Crystal, Symmetry, Theory, Result
Zn₄Na₂KCsP₄, I4mm, PET-OMAD-S (machine-learned potential), volume of the unit cell 539.8 Å³; number of atoms in the cell 24
cadmium manganese iron telluride CdMn₂FeTe₄, I-42m, r2SCAN+rVV10, volume of the unit cell 495.0 Å³; number of atoms in the cell 16
lithium manganese tungsten oxide Li₂MnWO₆, R3, r2SCAN, volume of the unit cell (hexagonal axes) 303.3 Å³; number of formula units Z 3
δ-lithium metaaluminate, -, CHGNet 0.3.0 (machine-learned potential), volume of the unit cell (16 atoms) 130.5 Å³
Ca-Pt-Be compound CaPt₃Be₂, P6/mmm, r2SCAN, volume of the unit cell 89.88 Å³; number of atoms in the cell 6; volume per atom 14.98 Å³
Li₃InP₂O₈, C2/m, r2SCAN, volume of the unit cell 283.6 Å³; number of formula units Z 2; volume per atom 10.13 Å³
Pd-Ga compound Pd₁₃Ga₅, C2/m, r2SCAN, volume of the unit cell (36 atoms) 527.4 Å³
ZrHf₂S₄Se₂, Cm, MACE-MPA-0+D3(BJ) (machine-learned potential), volume of the unit cell (Z = 2) 405.0 Å³; volume per atom 22.50 Å³
TcClF₃, P-4n2, r2SCAN, volume of the unit cell 769.6 Å³; number of atoms in the cell 40
nickel zirconium phosphide NiZrP₂, P4/nmm, SevenNet-0 (machine-learned potential), volume of the unit cell (8 atoms) 117.2 Å³
vanadium titanium silicide VTiSi₂, P2₁/m, MACE-MPA-0 (machine-learned potential), volume of the unit cell 110.6 Å³; number of atoms in the cell 8
Ge₃Si, P-4m2, PET-OMat-S (machine-learned potential), volume of the unit cell 91.48 Å³; number of formula units Z 1
La-Rh compound LaRh, Cmcm, HSE06, volume of the unit cell (Z = 4) 188.2 Å³; volume per atom 23.52 Å³
cadmium zinc telluride CdZnTe₂, P3m1, PET-OMAD-S (machine-learned potential), volume of the unit cell 124.3 Å³; number of atoms in the cell 4
Ag-Cu-In compound AgCuIn, P-6m2, r2SCAN, volume of the unit cell 205.2 Å³; number of formula units Z 4
Mo-Pt compound MoPt₂, Immm, PBEsol, volume of the unit cell (Z = 2) 89.16 Å³; volume per atom 14.86 Å³
W-Au compound W₃Au, Pm-3n, HSE06, volume of the unit cell 127.6 Å³; number of atoms in the cell 8
Mg-Sc-Pd-Ni compound MgScPdNi, F-43m, LDA, volume of the unit cell (Z = 4) 239.3 Å³
TaS₂H, R3m, r2SCAN+rVV10, volume of the unit cell (hexagonal axes) 182.1 Å³; number of atoms in the cell 12
Ti-Pd-Ni-Au compound TiPdNiAu, I-4m2, SevenNet-0 (machine-learned potential), volume of the unit cell 117.9 Å³; number of atoms in the cell 8; volume per atom 14.74 Å³
Cd₄SSeTe₂, I-42m, LDA, volume of the unit cell 466.9 Å³; number of formula units Z 2
sodium lithium magnesium silicide NaLiMgSi, F-43m, r2SCAN, volume of the unit cell 289.9 Å³; number of formula units Z 4; volume per atom 18.12 Å³
Ca₄SOF₄, C2/m, PBEsol, volume of the unit cell (Z = 2) 305.2 Å³; volume per atom 15.26 Å³
sodium aluminum sulfide NaAlS₂, P-3m1, PET-MAD-S 1.6 (machine-learned potential), volume of the unit cell (4 atoms) 72.19 Å³